DFT results

| Crystal | Symmetry | Method | Remark | Result |
|---|---|---|---|---|
| Cs2Mn4Se3S | Amm2 | PBEsol | not the ground state | unit-cell volume (20 atoms) 406.7 Å³ |
| BaPm₂PtO₅ | P4/mbm | r2SCAN | - | unit-cell volume (Z = 2) 268.4 Å³ |
| Ba₂HfPbO₆ | P4/mmm | PET-MAD-S 1.6+D3(BJ) (machine-learned potential) | - | unit-cell volume (Z = 1) 150.6 Å³ |
| Eu₂ZnIn₃ | Cm | PBEsol | - | unit-cell volume (Z = 2) 303.7 Å³ |
| NiAs-type scandium monotelluride | P6₃/mmc | MACE-MPA-0 (machine-learned potential) | - | unit-cell volume (4 atoms) 102.4 Å³ |
| La₆Ge₂SiTe₃ | C2/m | r2SCAN+rVV10 | - | unit-cell volume 780.5 Å³; number of atoms in the cell 24 |
| V₄NiGaC₂ | P6̄m2 | PBEsol | - | unit-cell volume 88.67 Å³; number of atoms in the cell 8 |
| In₂GaAlO₆ | R3̄ | MS0 | - | unit-cell volume (hexagonal axes) 317.2 Å³; number of formula units Z 3; volume per atom 10.57 Å³ |
| Ag₂CuNTe₄ | I4̄ | r2SCAN+SOC | - | unit-cell volume 407.4 Å³; number of formula units Z 2; volume per atom 25.46 Å³ |
| PbTa₂S₄ | R3̄m | vdW-DF-cx | - | unit-cell volume (hexagonal axes, Z = 3) 423.6 Å³ |
| Ag₇Cu | P4/mmm | PET-OMAD-S (machine-learned potential) | - | unit-cell volume 127.7 Å³; number of atoms in the cell 8; volume per atom 15.96 Å³ |
| Rb₂Cu₃O₄ | R3̄m | r2SCAN+rVV10 | - | unit-cell volume (hexagonal axes, 27 atoms) 437.9 Å³ |
| InZrN₂ | Fd3̄m | r2SCAN | - | unit-cell volume 801.3 Å³; number of formula units Z 16 |
| C₁₄H₁₄MoO₆ | P1̄ | r2SCAN+rVV10 | - | unit-cell volume 681.8 Å³; number of formula units Z 2 |
| manganese selenide | Fm3̄m | MACE-MPA-0 (machine-learned potential) | not the ground state | unit-cell volume 160.7 Å³; number of atoms in the cell 8 |
| NaInGeTe₄ | I4̄ | r2SCAN+rVV10 | - | unit-cell volume 487.6 Å³; number of atoms in the cell 14; volume per atom 34.83 Å³ |
| SrCaTi2O6 | P4mm | PBEsol | - | unit-cell volume (10 atoms) 116.6 Å³ |
| ordered InP₀.₅As₀.₅ | Cm | GFN1-xTB (tight binding) | - | unit-cell volume (16 atoms) 436.0 Å³ |
| BaIn₂Te₄ | Cccm | r2SCAN+rVV10 | - | unit-cell volume 1057 Å³; number of atoms in the cell 28 |
| black phosphorus | - | r2SCAN+D4 | - | unit-cell volume (8 atoms) 157.5 Å³; volume per atom 19.69 Å³ |
| KCrF₂ | I4/mcm | r2SCAN+U | - | unit-cell volume (Z = 4) 271.7 Å³ |
| ordered Sn₀.₅Si₀.₅PbO₄ | C2/m | r2SCAN | - | unit-cell volume (24 atoms) 283.2 Å³ |
| Ru₆Ta₅MoNi₄ | Fmm2 | MACE-MPA-0 (machine-learned potential) | - | unit-cell volume (64 atoms) 914.4 Å³; volume per atom 14.29 Å³ |
| Hf₃NbN₄ | Pm3̄m | PBEsol | - | unit-cell volume 89.60 Å³; number of atoms in the cell 8 |
| D022 titanium trialuminide | I4/mmm | SevenNet-0 (machine-learned potential) | - | unit-cell volume (8 atoms) 127.7 Å³ |
| Rb2BrCl | P21/m | r2SCAN+rVV10 | - | unit-cell volume 274.0 Å³; number of formula units Z 2; volume per atom 34.25 Å³ |
| Y₂Ir₂In | Immm | r2SCAN+D3(BJ) | - | unit-cell volume (Z = 2) 211.8 Å³; volume per atom 21.18 Å³ |
| ZrPt | Pm3̄m | r2SCAN | - | unit-cell volume 37.34 Å³; number of formula units Z 1 |
| Nb3AlC2 | P63/mmc | r2SCAN | - | unit-cell volume 161.3 Å³; number of atoms in the cell 12 |
| magnesium sulfide | F4̄3m | PBEsol | - | unit-cell volume 180.3 Å³; number of atoms in the cell 8; volume per atom 22.54 Å³ |
| half-Heusler MgAuSn | - | SCAN | - | unit-cell volume (Z = 4) 258.7 Å³ |
| HfNbCN | I4₁md | PET-MAD-S 1.6 (machine-learned potential) | - | unit-cell volume 184.9 Å³; number of atoms in the cell 16 |